First-principles data

Formula; Space group; System; Theory; Remark; Result
Ba3As2P4O16; C2/c; -; r²SCAN shifted to the HSE06 gap; -; "photon energy hν at the 1 per micron onset of direct absorption 6.19 eV; theoretical absorption onset relative to the band gap 0.02 eV; photon energy hν at the 10 per micron onset of direct absorption 6.48 eV; absorption coefficient at 589 nm from direct transitions 0.00 per μm; ideal solar cell efficiency η (thickness L = 0.5 μm, direct absorption) 0.0 %"
(11-20)-oriented AlB2-type uranium disilicide surface; -; slab thickness = 8.0 Å; HSE06; doubtful: it includes the strain energy of another functional's geometry; E_surf 0.82 J m⁻²